Formula	Symmetry	Method	Result
La$_3$Lu$_5$Ni$_8$	Pm$\bar{3}$m	r2SCAN	unit cell volume 308.0 Å³; number of atoms in the cell 16; volume per atom 19.25 Å³
TiSiO$_4$	I$\bar{4}$m2	PBEsol+U	unit cell volume (Z = 2) 123.1 Å³
LiInBr4	P3m1	PBE+D3(BJ)	unit cell volume 152.7 Å³; number of formula units Z 1
D022 NbAl$_3$	-	PBEsol	unit cell volume (8 atoms) 125.2 Å³